{"formula": "NaIO₃", "sg": "Pnma", "observed": "density 4.28 g/cm³", "xc": "DFT (r2SCAN)", "density [g/cm^3]": 4.45, "energy above the convex hull of competing phases [meV atom⁻¹]": -95, "E_coh [eV/atom]": 3.13}
{"formula": "ThFe8Al4", "sg": "I4/mmm", "xc": "DFT (r2SCAN)", "density [g/cm^3]": 7.03, "energy above the convex hull of competing phases [meV atom⁻¹]": 25, "E_coh [eV/atom]": 4.64, "Fermi-level density of states [per eV per atom]": 0.41}
{"formula": "C₂SbH₆Cl", "sg": "P2₁/m", "xc": "r2SCAN+rVV10", "density [g/cm^3]": 2.39, "energy above the convex hull of competing phases [meV atom⁻¹]": 103, "E_coh [eV/atom]": 3.59}
{"formula": "KAcSn₂O₆", "sg": "P4/mmm", "xc": "r2SCAN+rVV10", "density [g/cm^3]": 7.34, "energy above the convex hull of competing phases [meV atom⁻¹]": -51, "E_coh [eV/atom]": 5.35}
{"formula": "CrTi₂O₄", "sg": "Fd3̄m", "xc": "DFT (r2SCAN)", "density [g/cm^3]": 4.48, "energy above the convex hull of competing phases [meV atom⁻¹]": 142, "E_coh [eV/atom]": 6.17, "Fermi-level density of states [per eV per atom]": 0.36}
{"formula": "SrLu2O4", "sg": "Fd-3m", "xc": "r2SCAN+U", "density [g/cm^3]": 7.51, "energy above the convex hull of competing phases [meV atom⁻¹]": 39}
{"formula": "BaGe2P2", "sg": "P42mc", "observed": "density 4.6 g/cm³ (single crystal, measured density)", "xc": "DFT (PBE)", "density [g/cm^3]": 4.48, "energy above the convex hull of competing phases [meV atom⁻¹]": -22, "E_coh [eV/atom]": 3.80}
{"formula": "LaAcFe₂O₆", "sg": "R3̄", "xc": "r2SCAN+rVV10", "density [g/cm^3]": 7.78, "energy above the convex hull of competing phases [meV atom⁻¹]": 2, "E_coh [eV/atom]": 6.35}
{"formula": "KHoTi₂O₆", "sg": "Pm", "case": "without spin polarization", "xc": "DFT (r2SCAN)", "density [g/cm^3]": 5.76}
{"formula": "BiCuCr2O6", "sg": "P1", "xc": "DFT (r2SCAN)", "density [g/cm^3]": 7.30, "energy above the convex hull of competing phases [meV atom⁻¹]": 137, "E_coh [eV/atom]": 4.65, "Fermi-level density of states [per eV per atom]": 0.27}
{"formula": "Pr₅Pt₃Au", "sg": "P6₃/mcm", "xc": "DFT (r2SCAN)", "density [g/cm^3]": 10.45, "energy above the convex hull of competing phases [meV atom⁻¹]": 138, "Fermi-level density of states [per eV per atom]": 0.75}
{"formula": "Pd₂TeSe", "sg": "P6̄m2", "xc": "DFT (PBEsol)", "density [g/cm^3]": 8.941, "average nearest-neighbor distance [Å]": 2.698, "average distance between Se and its 6 nearest neighbours [Å]": 2.692, "average distance between Te and its 6 nearest neighbours [Å]": 2.717}